First-principles data

MnGa2MoO6 [C2/c] by r2SCAN+U shifted to the HSE06 gap -> calculated onset above band gap 0.08 eV, onset of direct absorption at 10 per μm 3.81 eV, direct absorption at 589 nm 2.1 per μm, efficiency of an ideal solar cell 0.5 μm thick by direct absorption 14.8 %
Al7P5Sb2 [R3m] by r2SCAN+D3(BJ) (remark: doubtful: it includes the strain energy of another functional's geometry) -> formation energy -0.5 eV per atom
Au2InSb [R-3m, No. 166] by DFT (r2SCAN) -> electrons per atom (filled shells, Sb 5s) 1.8, band centre from the Fermi level (filled shells, Sb 5s) -9.21 eV, electrons per atom (filled shells, Sb 5p) 3.3, band centre from the Fermi level (filled shells, Sb 5p) -3.47 eV
BaSmCuS3 [Cmcm], electrons by hybrid DFT (HSE06) -> Seebeck coefficient at 300 K (doping 1e+18 per cm³) -423 μV/K, Seebeck coefficient at 300 K (doping 1e+19 per cm³) -231 μV/K, Seebeck coefficient at 300 K (doping 1e+20 per cm³) -79 μV/K
Sr2Pd6PTe [Pmmn, No. 59] by DFT (r2SCAN) -> mean Bader charge (Sr) 1.44 e, mean Bader charge (Pd) -0.42 e, mean Bader charge (P) -0.11 e, mean Bader charge (Te) -0.27 e
Ca12Al14O33 [I-4, No. 82] by RPBE -> lattice constant a 12.234 Å, lattice constant c 12.126 Å
La2IrAu3Ga4 [P-4m2] by DFT (r2SCAN) -> resistivity times mean free path along worst axis 83.7 ×10⁻¹⁶ Ω m²
perovskite SmScO3, evaluated at temperature T = 300 K by DFT (r2SCAN) -> cubic forces at classical thermal displacements percent of harmonic 14, four phonon percent of heat carrying phonons scattering 12, tunnelling percent of conductivity 10
Sr2ZnF6 [Cmce, No. 64], conduction electrons by r2SCAN + SOC -> Seebeck coefficient at 600 K (doping 1e+18 per cm³) -526 μV/K, Seebeck coefficient at 600 K (doping 1e+19 per cm³) -329 μV/K, Seebeck coefficient at 600 K (doping 1e+20 per cm³) -149 μV/K, Seebeck coefficient at 600 K (doping 1e+21 per cm³) -41 μV/K
IrSiS [P2_1, No. 4] by hybrid DFT (HSE06) -> electronic permittivity 12.8, refractive index 3.58, birefringence 0.075, reflectance below the gap 0.317, electronic polarisability 9.02 Å³ per formula unit
MgRhPd2B [P4/mmm, No. 123] by DFT (r2SCAN) -> interband ε2 (0.5 eV) 30, interband ε2 (0.75 eV) 34, interband ε2 (1 eV) 39, interband ε2 (1.25 eV) 38, interband ε2 (1.5 eV) 34, interband ε2 (2 eV) 35
MnSnO4 [I4_1md, No. 109] by r2SCAN+U -> bulk modulus 218 GPa
eta-Ta2N3, (100) surface, N termination above Ta and N by DFT (r2SCAN) -> surface energy 1.8 J/m²
CsYZnS3 [Cmcm] by hybrid DFT (HSE06) -> calculated least direct gap 3.72 eV
ScTi2Co2 [P4/mbm, No. 127] by DFT (r2SCAN) -> formation energy -0.1 eV per atom
CdSe [P6_3mc, No. 186] by HSE06 + SOC -> undoped Seebeck coefficient with scattering by density of states (900 K) -790 μV/K
Er3CuSiS7 [P6_3, No. 173], (11-20) surface, Er (out of ErS) termination above Er, S (out of ErS) and 2 S by DFT (r2SCAN) -> surface energy 1.0 J/m²
film of PbTiO3(100) (P4mm) on LaAlO3(110) (Pm-3m) by r2SCAN+rVV10 -> work of separation 1.86 J/m², shortest distance across 1.91 Å, interface dipole -0.07 eV
La2PtAgZn [P2_1/m, No. 11] by DFT (r2SCAN) -> width of hyperbolic range 0.00 eV, mean interband ε2 from 800 to 2500 nm 44
MgCr2Se4 [C2/m, No. 12] by DFT (r2SCAN) (remark: the magnetic order is undecided) -> largest atomic moment 2.91 μB, magnetisation 0.48 T, lead of parallel spins over the best other order 0.0 meV per magnetic atom
tetragonal GeO2, nitrogen dopant on an oxygen site (N_O) by hybrid DFT (HSE06) -> transition level above valence band (0/-1) 2.29 eV, transition level below conduction band (0/-1) 1.44 eV
Ca3Cu2Al7 [R-3m, No. 166], (01-12) surface, 2 Al termination above Cu by DFT (r2SCAN) -> outer atoms move out from slab middle (Al) -0.08 Å
Bi2AlCrO6 [R3, No. 146] by r2SCAN+U -> distance to the next valence band of its spin 0.01 eV
MgAgCl3 [P-31m, No. 162], under biaxial strain of +2.4% in the (11-20) plane by DFT (PBEsol) (remark: without LO-TO splitting) -> highest zone-center phonon frequency 301 cm⁻¹
Hf4PdZn [Cmmm, No. 65] by DFT (r2SCAN) -> bulk modulus 130 GPa
Sc2AsSe, thin (11-20)-oriented layer, approximately 10 Å thick, {110} in cubic notation by DFT (PBEsol) -> lattice constant a 6.612 Å, lattice constant b 6.646 Å, mean distance to the nearest neighbour 2.635 Å, height between the outermost atoms 7.936 Å
GdRh2Si2 [I4/mmm, No. 139] by DFT (r2SCAN) -> electrons per atom (filled shells, Gd 5d) 2.2, band centre from the Fermi level (filled shells, Gd 5d) -2.99 eV, electrons per atom (filled shells, Gd 4f) 7.1, band centre from the Fermi level (filled shells, Gd 4f) -5.24 eV, electrons per atom (filled shells, Rh 4d) 8.3, band centre from the Fermi level (filled shells, Rh 4d) -3.46 eV
Sc3RhN [Cmcm, No. 63] by DFT (r2SCAN) (remark: elastically unstable) -> elastic constant (C11) 219 GPa, elastic constant (C12) 79.2 GPa, elastic constant (C13) 79.2 GPa, elastic constant (C22) 221 GPa, elastic constant (C23) 94.2 GPa, elastic constant (C33) 222 GPa
La6RhCl11 [C2/m, No. 12] by r2SCAN+rVV10 shifted to the HSE06 gap -> calculated onset above band gap 0.19 eV, onset of direct absorption at 10 per μm 1.57 eV, direct absorption at 589 nm 15 per μm, efficiency of an ideal solar cell 0.5 μm thick by direct absorption 28.0 %
K3Au3Sb2 [R-3m, No. 166], carbon dopant on an antimony site (C_Sb), at the chemical potential limit most favorable to the defect by r2SCAN+rVV10 with HSE06 band edges -> formation energy with Fermi level at valence band top (charge +3) 3.46 eV, formation energy with Fermi level at valence band top (charge +2) 2.92 eV, formation energy with Fermi level at valence band top (charge +1) 2.62 eV, formation energy with Fermi level at valence band top (charge -1) 4.48 eV
ZrTaNb4Mn9Sn5 [I-4, No. 82], double counting: fixed, bands: r2scan, kelvin: 600 by r2SCAN+DMFT at 600 K with a fixed double counting, paramagnetic -> paramagnet's gap by DMFT 0.0 eV, paramagnet's largest lasting local moment along one axis by DMFT 1.15 μB, largest instantaneous local moment along one axis by DMFT 2.36 μB
RuAl(110) on an α-MoB-structured MoB(110) substrate by r2SCAN+rVV10 -> work of separation 3.92 J/m², work of adhesion (at most twice the metal's surface energy) 3.92 J/m², contact angle 63 degrees, spacing 1.77 Å